According to MACE-MPA-0 (machine-learned potential), F6SrTi in R-3m has a unit cell volume (hexagonal axes) of 332.4 Å³ and a number of atoms in the cell of 24.
At the MACE-MPA-0 (machine-learned potential) level, GeSiCSn in Pmn21 shows a cell volume V of 138.7 Å³ and a number of formula units Z of 2.
At the r2SCAN level, MgHf2In3 in Cmmm shows a cell volume V (12 atoms) of 255.7 Å³.
At the r2SCAN level, Zr6FeGa2 in P-62m shows a cell volume of 179.2 Å³ and a number of formula units Z of 1.